| crystal | symmetry | theory | result |
|---|---|---|---|
| Rh2PdAl | #139 | PBEsol+SOC | average DOS within approximately ±0.2 eV of the Fermi level 1.210 states/eV per atom; ⟨v_F⟩ 2.202 10⁵ m/s |
| CmSi2 | #141 | PBEsol+SOC | average DOS within approximately ±0.2 eV of the Fermi level 0.682 states/eV per atom; highest spin moment of any atom 6.057 μB; largest single-atom μ_orb (magnitude) 0.244 μB |